DFT results

Task: estimate the r2SCAN result for cubic FeCe₃N (space group No. 221) (remark: not the ground state).
Answer: magnetic moment per atom 1.0 μB per atom

Q: What does r2SCAN give for Mg3Pt2Ge3 (space group Cmcm)?
A: The imaginary part of the interband dielectric function at 3 eV is 15 and the imaginary part of the interband dielectric function at 5 eV is 7.3.

Task: estimate the r2SCAN+SOC result for holes in Sr2Mg3H10 (space group C2/m).
Answer: maximum PF/τ at 300 K 11 ×10¹⁰ W/(m K² s), maximum PF/τ at 600 K 23 ×10¹⁰ W/(m K² s) and maximum PF/τ at 900 K 32 ×10¹⁰ W/(m K² s)

Task: estimate the MACE-MPA-0 (machine-learned potential) result for Cd9InSb2 (space group P-3m1).
Answer: C44 12.36 GPa and polycrystalline Poisson's ratio ν (Hill average) 0.430

Q: What does r2SCAN give for rhombohedral V₂O₃ (remark: doubtful: the result may have an error that comes from the set-up or the analysis)?
A: The frequency of the highest optical mode at Γ in the computed cell is 570.0 cm^-1.

Q: What does r2SCAN+rVV10 give for orthorhombic Pu₂K₃Cl₈ (space group No. 65)?
A: The Pu-site μ_spin magnitude (incl. SOC) is 5.03 Bohr magnetons and the total spin moment (SOC included) is 10.73 μB per formula unit.

Task: estimate the HSE12 result for orthorhombic TlI₃(001) (space group No. 62) (film thickness 9.6 Å).
Answer: calculated minimum direct energy gap 3.048 eV

Task: estimate the r2SCAN+rVV10 result for monoclinic BiBa₄AsBr₂ (space group No. 10).
Answer: main component Vzz of the EFG tensor at Bi 12.4 ×10²¹ V/m², Bi-site field-gradient asymmetry parameter 0.26, Bi NQCC (absolute value) 126 MHz, highest pure quadrupole resonance frequency of bismuth 21.0 MHz, main component Vzz of the EFG tensor at As 3.42 ×10²¹ V/m² and As-site field-gradient asymmetry parameter 0.36

Q: What does r2SCAN+rVV10 give for trigonal PaInNaCl₆ (space group No. 163)?
A: The Pa-site μ_spin magnitude (incl. SOC) is 0.86 Bohr magnetons and the total spin moment (SOC included) is 0.93 μB per formula unit.

Q: What does r2SCAN+rVV10 give for monoclinic HfCu₂Ba₂Se₅ (space group No. 12)?
A: The b-axis electron effective mass is 0.23 m0, the electron effective mass along a direction 13° from [10−1] is 0.49 m0 and the electron effective mass along a direction 11° from [101] is 2.9 m0.

Task: estimate the MS2 result for trigonal ZnHgTe₂ (space group No. 156) (remark: doubtful: it includes the strain energy of another functional's geometry).
Answer: ΔHf -0.3 eV/atom

Task: estimate the r2SCAN+rVV10 result for K5OBr2Cl (space group Immm).
Answer: energy above the convex hull 44 meV atom⁻¹, cohesive energy per atom 3.06 eV/atom and D_calc 2.42 g/cm3

Q: What does HSE06 give for a-Ge₃₀Si₁₅Se₄₉.₅S₅.₅ (at.%) (remark: a learned potential made the glass)?
A: The calculated electronic band gap ignoring tail states is 2.269 eV.

Task: estimate the r2SCAN+rVV10 result for orthorhombic Pb₃Te₂S (space group No. 71).
Answer: energy above the convex hull 37 meV atom⁻¹, cohesive energy per atom 3.41 eV/atom, D_calc 8.00 g/cm3 and SOC-corrected formation energy -0.417 eV/atom

Q: What does HSE06 with r2SCAN's spin-orbit shift give for a bilayer with WTeSe on top of Mo₀.₅W₀.₅Se₂?
A: The calculated Eg(bottom layer) is 1.759 eV and the calculated Eg(top layer) is 1.493 eV.

Q: What does r2SCAN give for tetragonal SnMgSc₂N (space group No. 123)?
A: The minimum magnesium–nitrogen bond distance d_min is 2.17 Å, the minimum scandium–nitrogen bond distance d_min is 2.23 Å and the minimum scandium–tin bond distance d_min is 3.11 Å.

Task: estimate the HSE06 result for tetragonal Rh₅Hf₄Sc (space group No. 123).
Answer: D(E) averaged from about 0.2 eV below to about 0.2 eV above EF 0.657 states/eV per atom

Task: estimate the HSE06 result for orthorhombic GeAsTe (space group No. 52).
Answer: calculated VBM–CBM gap 1.6 eV

Q: What does r2SCAN give for HfCo5B2 (space group Immm)?
A: The ΔHf is -0.2 eV/atom.

Task: estimate the r2SCAN+rVV10 result for the C15 YPt₂(111)/orthorhombic SrV₂O₆(001) interface.
Answer: minimum distance across the interface d_min 2.13 Å and interface dipole -1.29 eV

Task: estimate the r2SCAN with HSE06 band edges result for a H interstitial defect (Hᵢ) in stannite-type SnCdCu₂S₄ (in the growth environment that most promotes this defect).
Answer: defect formation energy with EF halfway between the VBM and CBM 1.38 eV

Task: estimate the r2SCAN result for tetragonal Hg₄Na₂K (space group No. 139).
Answer: average Bader volume per K atom 21.8 Å^3, average Bader volume per Na atom 10.7 Å^3 and average Bader volume per Hg atom 38.2 Å^3

Q: What does r2SCAN give for tetragonal GaMnCo₂ (space group No. 123)?
A: The occupation n_3d per Co atom is 7.9, the Co 3d-band center vs. EF (occupied states) is -1.65 eV, the occupation n_3d per Mn atom is 5.7, the Mn 3d-band center vs. EF (occupied states) is -2.23 eV, the occupation n_4s per Ga atom is 1.2 and the Ga 4s-band center vs. EF (occupied states) is -7.46 eV.

Q: What does HSE06 give for orthorhombic SnZnTeO₆ (space group No. 60)?
A: The calculated direct gap Eg^dir is 2.35 eV and the D_calc is 6.66 g/cm3.